Calculated properties

According to r²SCAN+rVV10 shifted to the HSE06 gap, rhombohedral Li₄Sm₃TbTe₈ (space group R3̄m, No. 166) (remark: 4f levels left out) has a calculated onset above band gap of 1.25 eV, an onset of direct absorption at 10 per μm of 2.69 eV, a direct absorption at 589 nm of 0.034 per μm and an efficiency of an ideal solar cell 0.5 μm thick by direct absorption of 5.4 %.
According to SevenNet-l3i5 (machine-learned potential), tetragonal BaSr₄Mg₄ (space group I4/mmm, No. 139) (remark: doubtful: it relaxed to a cell whose proportions differ from the given one's by over 8%) has a lowest optical phonon at the zone centre (negative if imaginary) of 17.16 cm⁻¹.